Calculated properties

r2SCAN predicts that beta-AgAlO2 has a mass-specific isochoric heat capacity at 298 K of 0.446 J/g·K.

PET-MAD-S 1.6 (machine-learned potential) gives Ta3AlC2 MAX phase (under 8 GPa pressure) a minimum optical phonon frequency ω_min at the Γ point (imaginary modes negative) of 52.33 cm-1.

PBEsol gives Ni2In-type CaH2 (space group No. 194) (starting from the Cmcm structure) a polycrystalline transverse sound velocity of 4.101 km/s and a Debye temperature derived from elastic moduli of 612.8 K.

PBEsol gives a (010)-oriented surface of MnFe2Co3 (space group No. 65) (film thickness 12.0 Å) a work function of 5.0 eV.

MACE-MPA-0+D3(BJ) (machine-learned potential) gives SrZnOTe (space group No. 36) an E_f of -1.7 eV per atom.

PBEsol gives PuGe3 (space group No. 221) (remark: not the ground state) a ρ_calc of 10.45 g cm⁻³, a mean distance to the closest neighbouring atom of 2.961 Å, a unit cell dimension a of 4.188 Å and an average distance from the Ge site to its 12 nearest neighbors of 2.961 Å. In experiments on it, the density is 10.07 g/cm³ (AuCu3 type, X-ray) and a = 4.223 Å (cubic).

r2SCAN predicts that the (010) surface of PtIn (space group C2/m) has a work function of 4.6 eV.

HSE06 gives NaLiV2O6 (space group C2/c) a computed Eg^dir of 4.79 eV.

r2SCAN gives Cu2Ag4Au5 (space group No. 55) a bare plasma frequency ωpl of 6.23 eV, a vF,rms of 9.62 ×10⁵ m/s, a product of resistivity and mean free path of 12.9 ×10⁻¹⁶ Ω m², a ħω_p,min of 5.22 eV, an ωp,max of 7.41 eV and a ρ × λ (best axis) of 8.70 ×10⁻¹⁶ Ω m².

r²SCAN+rVV10 gives NaBi2 (space group No. 65) a ρ_calc of 8.40 g cm⁻³, a decomposition energy (negative if stable) of 54 meV atom⁻¹, a crystal binding energy relative to isolated atoms of 2.28 eV per atom and a D(EF) of 0.36 per eV per atom.

HSE06 gives MgB3O3(OH)5·5H2O (space group P-1) a computed bandgap energy of 7.1 eV.

r2SCAN gives La6OsO12 (space group No. 148) a shear modulus of 52 GPa and a Young's modulus E of 138 GPa.